Simulation summary

| Formula | Symmetry | System | Theory | E_form [eV per atom] |
|---|---|---|---|---|
| tetragonal In₃Pd₂Au | P4/mmm | - | PET-MAD-S 1.6 (machine-learned potential) | -0.40 |
| Cr0.75Zn0.25Pt3 | Pm-3m | random alloy | r2SCAN | -0.35 |
| monoclinic PtSe₄ | P2₁/c | - | r2SCAN+rVV10 | -0.20 |
| trigonal NbTaHf₂S₈ | P3m1 | - | rVV10 | -1.39 |
| wolframite InTaO4 | P2/c | - | r2SCAN | -2.63 |
| tetragonal ZnBaSbF | P4/nmm | - | r2SCAN | -2.01 |
| tetragonal Cr₂LaP₂ | I4/mmm | - | r2SCAN | -0.95 |
| orthorhombic erbium monosilicide | Pnma | - | r2SCAN | -0.90 |
| hexagonal Cu₃W₄ | P6/mmm | - | r2SCAN | 0.32 |
| orthorhombic GaSr | Cmcm | - | r2SCAN | -0.45 |
| SnY3C | Pm-3m | - | r2SCAN | -0.83 |
| monoclinic MgCe₂Rb₃S₆ | C2/m | - | r2SCAN+rVV10 | -1.89 |